r²SCAN predicts that monoclinic HfNb5C6 (C2/m, no. 12) has a volume of the conventional unit cell of 274.3 Å³, a number of formula units Z of 2 and a volume per atom of 11.43 Å³. r2SCAN+D3(BJ) predicts that monoclinic Ga4Te2SeS (Pm, no. 6) has a volume of the conventional unit cell of 214.8 Å³, a number of formula units Z of 1 and a volume per atom of 26.85 Å³. r²SCAN predicts that monoclinic Y2HfZn3 (C2/m, no. 12) has a volume of the conventional unit cell (12 atoms) of 249.5 Å³. GGA-PBEsol predicts that rhombohedral KSmTe2 (R-3m, no. 166) has a volume of the conventional unit cell (hexagonal axes, Z = 3) of 433.3 Å³. rev-vdW-DF2 gives orthorhombic GaAl2P3 (Immm, no. 71) a volume of the conventional unit cell of 198.6 Å³ and a number of atoms in the cell of 12. r2SCAN+rVV10 gives orthorhombic Ba2Ir9Al9 (Amm2, no. 38) a volume of the conventional unit cell of 660.0 Å³, a number of atoms in the cell of 40 and a volume per atom of 16.50 Å³. r2SCAN+rVV10 gives trigonal SrSnGe (P-3m1, no. 164) a volume of the conventional unit cell of 172.6 Å³, a number of atoms in the cell of 6 and a volume per atom of 28.77 Å³. r²SCAN gives Al5N2Sb3 (Cm) a volume of the conventional unit cell (20 atoms) of 399.2 Å³. r²SCAN gives monoclinic Ga4PAsBiSb (Pm, no. 6) a volume of the conventional unit cell of 205.4 Å³ and a number of formula units Z of 1. r²SCAN gives tetragonal GdCo4B4 (P4_2/nmc, no. 137) a volume of the conventional unit cell of 174.6 Å³, a number of formula units Z of 2 and a volume per atom of 9.700 Å³. r²SCAN predicts that WCrFeAl (F-43m) has a volume of the conventional unit cell (16 atoms) of 204.4 Å³. r²SCAN gives monoclinic Sr3Ce2HfN6 (C2/m, no. 12) a volume of the conventional unit cell (24 atoms) of 386.9 Å³. HSEsol gives Nb3Al5 (Fmm2) a volume of the conventional unit cell (32 atoms) of 524.5 Å³. r²SCAN predicts that monoclinic La2ThScNi4 (Pm, no. 6) has a volume of the conventional unit cell of 164.8 Å³ and a number of atoms in the cell of 8. r²SCAN gives tetragonal lithium aluminum telluride (I-42d, no. 122) a volume of the conventional unit cell (16 atoms) of 483.7 Å³. HSE06 gives Hf3AlN (Cmcm) a volume of the conventional unit cell (Z = 4) of 333.7 Å³. MACE-MPA-0 (machine-learned potential) predicts that ilmenite lithium niobate has a volume of the conventional unit cell (hexagonal axes) of 352.5 Å³, a number of atoms in the cell of 30 and a volume per atom of 11.75 Å³. GGA-PBEsol gives tetragonal KCuSe (P4/nmm, no. 129) a volume of the conventional unit cell of 132.9 Å³, a number of atoms in the cell of 6 and a volume per atom of 22.15 Å³. r2SCAN0 predicts that trigonal Ba7Ca16HgBr48 (P-31m, no. 162) has a volume of the conventional unit cell of 2595 Å³ and a number of formula units Z of 1. MACE-MPA-0 (machine-learned potential) predicts that WPtS2Se2 (Imm2) has a volume of the conventional unit cell (Z = 4) of 525.0 Å³. PET-OMAD-S (machine-learned potential) gives Zr3GeN (Cmcm) a volume of the conventional unit cell of 328.4 Å³ and a number of formula units Z of 4. MACE-MPA-0+D3(BJ) (machine-learned potential) gives hexagonal strontium titanate (P6_3/mmc, no. 194) a volume of the conventional unit cell of 372.5 Å³, a number of atoms in the cell of 30 and a volume per atom of 12.42 Å³. GGA-PBEsol gives In2STe2 (I41md) a volume of the conventional unit cell of 798.9 Å³ and a number of formula units Z of 4. GGA-PBEsol gives tetragonal NaCaP (P4/nmm, no. 129) a volume of the conventional unit cell (6 atoms) of 166.3 Å³ and a volume per atom of 27.71 Å³. LDA gives Ge2Si7C (R3m) a volume of the conventional unit cell (hexagonal axes) of 539.6 Å³ and a number of atoms in the cell of 30. PET-OMAD-S (machine-learned potential) predicts that tetragonal Ga4PAs2Sb (P-42m, no. 111) has a volume of the conventional unit cell of 187.1 Å³ and a number of formula units Z of 1. MACE-MPA-0 (machine-learned potential) gives La2Ni2AsP (P-6m2) a volume of the conventional unit cell of 120.0 Å³ and a number of formula units Z of 1. r²SCAN predicts that monoclinic Y2NiIr (P2_1/m, no. 11) has a volume of the conventional unit cell of 166.7 Å³, a number of atoms in the cell of 8 and a volume per atom of 20.84 Å³. MACE-MPA-0 (machine-learned potential) predicts that tetragonal ordered Zr0.5Ti0.5O2 (I4_1md, no. 109) has a volume of the conventional unit cell (24 atoms) of 287.6 Å³. PET-MAD-S 1.6 (machine-learned potential) predicts that trigonal Zn2C (P-3m1, no. 164) has a volume of the conventional unit cell of 39.06 Å³ and a number of atoms in the cell of 3. r2SCAN+rVV10 gives orthorhombic ordered Ca3Sb0.5As1.5 (Cmc2_1, no. 36) a volume of the conventional unit cell of 1218 Å³, a number of atoms in the cell of 40 and a volume per atom of 30.45 Å³. r²SCAN predicts that trigonal CaMgPd2Si2 (P-3m1, no. 164) has a volume of the conventional unit cell (6 atoms) of 109.3 Å³.